DFT results

* Sr2SnTe3 in Immm, No. 71: r2SCAN+rVV10 effective hole mass parallel to b 0.13 m_0, mh* along a 3.6 m_0, hole mass parallel to the c-axis 4.1 m_0
* TaNi2Te2Se in P2_1/m, No. 11: r2SCAN+rVV10 C46 13.5 GPa
* ThMn2Si2 in I4/mmm, No. 139: r²SCAN largest sphere-integrated spin magnetisation 3.36 μB [observed: ordered moment = 1.75 μB (tetragonal, for Mn)]
* tetragonal TlSe in I4/mcm, No. 140, on the r2SCAN+rVV10 structure: DD-RSH-CAM (remark: without spin–orbit coupling, which may invert its bands) computed energy gap 0.50 eV [observed: band gap = 0.74 eV (298 K)]
* Ba3BPS7 in Pnma: r2SCAN+rVV10 electron occupation of the 5p subshell per barium atom 6.0, centroid of the occupied Ba 5p PDOS (E_VBM = 0) -12.10 eV, electron occupation of the 2p subshell per boron atom 2.3, electron occupation of the 3p subshell per phosphorus atom 2.8, electron occupation of the 3p subshell per sulfur atom 4.9, centroid of the occupied S 3p PDOS (E_VBM = 0) -2.12 eV
* FeCo4Pd in P6/mmm, No. 191: EAM (force field) bulk modulus 174 GPa
* Rb3K2CuSb2 in R-3m: r2SCAN+rVV10 effective mass of electrons in the (001) plane 0.23 m_0, me*[001] 0.21 m_0
* CsRbNpCl6 in P-31c, No. 163: r2SCAN+rVV10 E above hull 63 meV atom⁻¹, atomization energy per atom 3.90 eV atom⁻¹, crystal density 3.50 g/cm^3, formation energy per atom including spin-orbit coupling -2.302 eV atom⁻¹
* Ba2NiCu in R3m, No. 160: r²SCAN phonon-induced electrical resistivity parallel to the basal plane at 300 K 47.48 micro-ohm cm, c-axis electron-phonon resistivity at 300 K 49.66 micro-ohm cm, electron-phonon coupling strength λ 0.457, electronic mean free path at T = 300 K 4.409 nm
* AgCdGaTe3 in C222_1, No. 20, neutral silver vacancy (V_Ag): r²SCAN ΔM_tot per vacancy 0.00 μB
* TlGaSe2 in I4/mcm, No. 140: r2SCAN and r2SCAN+rVV10 ε(0) 30.5 [observed: TlGaSe2 (C2/c): static permittivity = 16 (single crystal, along c, approximate, weakly dependent on temperature and frequency)]
* Rh2WO6 in P4_2/mnm, No. 136: HSE06+SOC intrinsic σ/τ at 900 K 0.0073 ×10¹⁸ per Ω m s